FrRb₂Ag₃Sb₂ (francium rubidium silver antimonide) (#166) by DD-PBE0 -> calculated electronic band gap 1.7 eV
InBa₂O₃Br (#129), mobile electrons by r2SCAN + spin-orbit coupling -> maximum S²σ/τ at 600 K for abs(S) ≥ 100 μV/K 8.0 ×10¹⁰ W/(m K² s)
Ba5O(PO4)3 (P63/m) by r²SCAN -> phonon cutoff frequency 1074 cm⁻¹, ⟨ω_ph⟩ 388 cm⁻¹, Debye temperature θ_D from the average phonon frequency 745 K, largest phonon DOS gap 343 cm⁻¹, zero-point energy (ZPE) 72.2 meV per atom, c_v at 298 K 0.388 kJ/(kg K)
ordered Hf₀.₇₅Ti₀.₂₅Zn₂ (#156) by r²SCAN -> largest spin magnetic moment in an atom-centered sphere 1.42 μB
Sc₆CN₂ (#12), neutral N-site vacancy, N-rich by r²SCAN -> defect formation energy without geometry optimisation 5.16 eV
InBi (indium monobismuthide) (#187), +2% [0001] uniaxial strain, lateral dimensions fixed by HSE06 (remark: doubtful: it relaxed to a cell whose proportions differ from the given one's by over 8%) -> calculated electronic band gap 0.0 eV
Ni₄Sc₅Ge₄Si₂ (#71) by r²SCAN -> average atomic basin volume of scandium from Bader analysis 11.2 Å3, average atomic basin volume of nickel from Bader analysis 15.3 Å3, average atomic basin volume of germanium from Bader analysis 20.6 Å3, average atomic basin volume of silicon from Bader analysis 19.2 Å3
TaTi₂N₃ (tantalum titanium nitride) (#155) by PET-OMat-S (machine-learned potential) -> K_0 278 GPa
F as an interstitial at the interface of GaAs on Ge(110), 1.46×10¹⁴ per cm² by HSE06 -> interfacial segregation energy (Ge bulk reference) -0.27 eV, segregation energy from bulk GaAs -0.15 eV, E(impurity in GaAs) − E(impurity in Ge) -0.12 eV
Ca4MgGa2 (R-3m) by r²SCAN -> ε_2 at 3 eV excluding the intraband (Drude) term 8.5, ε_2 at 5 eV excluding the intraband (Drude) term 3.1
orthorhombic NdCoO3 (Pnma) by HSE06 (remark: 4f levels left out) -> calculated electronic band gap 2.9 eV
MgTaCo₄Ga₂ intermetallic (#123) by MACE-MPA-0 (machine-learned potential) -> c44 111.5 GPa, isotropic Poisson ratio (VRH) 0.294, longitudinal wave speed c_L in a polycrystal 5.332 km s⁻¹, transverse sound velocity v_t of the polycrystalline aggregate 2.879 km s⁻¹, Debye temperature derived from elastic moduli 408.7 K
AgBSe₂ (#33) by r²SCAN -> band gap pressure coefficient 68.1 meV/GPa, calculated volumetric deformation potential of the energy gap -5.36 eV, calculated V(∂E_g^dir/∂V) -5.36 eV, B 78.7 GPa
Bi₅SbS₄Te₅ (#156) by HSE06+D3(BJ) -> ΔE_f -0.3 eV/atom
Fe₂InTaO₆ (iron indium tantalum oxide) (#146) by PET-OMat-S (machine-learned potential) (remark: without LO-TO splitting) -> highest optical phonon frequency at Γ 721 cm⁻¹
CrSbO₄ (chromium antimonate) (#119) by r2SCAN+U -> mean Cr spin magnetic moment including the spin polarization it induces 3 μB
Mg₂SnCdSe₄ (magnesium tin cadmium selenide) (#12), (010) in-plane biaxial strain of +0.75% by LDA -> calculated electronic band gap 0.2 eV
ordered CdTe₀.₂₅Se₀.₂₅S₀.₅ (#121), Cd-site vacancy by r2SCAN+rVV10 with HSE06 band edges -> (2+/0) thermodynamic transition level above the valence band edge 0.38 eV, (2+/0) thermodynamic transition level below the conduction band edge 1.22 eV, (0/1−) thermodynamic transition level above the valence band edge 0.66 eV, (0/1−) thermodynamic transition level below the conduction band edge 0.93 eV, (1−/2−) thermodynamic transition level above the valence band edge 0.92 eV, (1−/2−) thermodynamic transition level below the conduction band edge 0.67 eV
Gd₂Fe₁₇N₃ (gadolinium iron nitride) (#166) by r²SCAN -> DOS at the Fermi level 0.40 per eV per atom
HfNi3Pt4 (I4/mmm) by r²SCAN -> density of states at the Fermi level with spin-orbit coupling 0.96 per eV per atom, binding energy per atom relative to free atoms (SOC included) 5.55 eV/atom
V₃Cr₂Pd intermetallic (#123) by r2SCAN + spin-orbit coupling -> Pd orbital moment for magnetization along the c axis -0.003 μB
Cu₂ZnHfS₄ (copper zinc hafnium sulfide) (#82) by PET-OMat-S (machine-learned potential) -> G_Hill 21.30 GPa, Hill-averaged Young's modulus 58.33 GPa, c11 91.90 GPa, c12 63.67 GPa, c13 65.99 GPa, c33 95.16 GPa
B9C2N9 (R3m) by HSE06 -> calculated electronic band gap 5.0 eV
Ba₂Pt₄In₃Sn intermetallic (#115) by r²SCAN -> ε_2 at 0.5 eV excluding the intraband (Drude) term 73, ε_2 at 0.75 eV excluding the intraband (Drude) term 36, ε_2 at 1 eV excluding the intraband (Drude) term 39, ε_2 at 1.25 eV excluding the intraband (Drude) term 31, ε_2 at 1.5 eV excluding the intraband (Drude) term 23, ε_2 at 2 eV excluding the intraband (Drude) term 14